- Sc₃Ru₂In₃ (space group P6̄2m, #189): r2SCAN lattice constant a 7.440 Å, lattice constant c 3.282 Å